{"compound": "tetragonal RhPt3", "space_group": "P4/mmm, no. 123", "method": "PBEsol+DMFT", "electronic specific heat coefficient Cel/T [mJ/(mol K²)]": 21.272}
{"compound": "NiAs-type titanium monoselenide (TiSe)", "method": "PBEsol+DMFT", "electronic specific heat coefficient Cel/T [mJ/(mol K²)]": 4.994}
{"compound": "hexagonal TaFeB4(11-20) slab", "space_group": "P6/mmm, no. 191", "system": "7.7 Å slab", "method": "PBEsol+DMFT", "electronic specific heat coefficient Cel/T [mJ/(mol K²)]": 19.812}
{"compound": "rhombohedral RhPdO2", "space_group": "R-3m, no. 166", "system": "uniaxial strain ε = -1% along [11-20]", "method": "PBEsol+DMFT", "electronic specific heat coefficient Cel/T [mJ/(mol K²)]": 1.848}
{"compound": "orthorhombic TaNbCN", "space_group": "Pmma, no. 51", "method": "PBEsol+DMFT", "electronic specific heat coefficient Cel/T [mJ/(mol K²)]": 4.008}
{"compound": "L21 TiCo2Ge(110) slab", "system": "4.1 Å slab", "method": "PBEsol+DMFT", "electronic specific heat coefficient Cel/T [mJ/(mol K²)]": 10.124}
{"compound": "rhombohedral FeCu2Al4", "space_group": "R-3m, no. 166", "method": "PBEsol+DMFT", "electronic specific heat coefficient Cel/T [mJ/(mol K²)]": 7.049}
{"compound": "orthorhombic LaLu2NiAl3Ge2", "space_group": "Amm2, no. 38", "method": "PBEsol+DMFT", "electronic specific heat coefficient Cel/T [mJ/(mol K²)]": 9.090}